Formula & Symmetry & Method & Peak n-type ZT at 600 K with the lattice thermal conductivity scaled from 300 K \\
\hline
Mg4CdSe5 & P3m1 & derived from AMSET without the carriers' screening of phonons (r²SCAN's bands fitted to HSE06's, with spin-orbit coupling), and from the phonons' Boltzmann equation (r²SCAN+rVV10) & 0.032 \\
ZnInGaO4 & R3m & derived from AMSET without the carriers' screening of phonons (r²SCAN's bands fitted to HSE06's, with spin-orbit coupling), and from the phonons' Boltzmann equation (r²SCAN) & 0.012 \\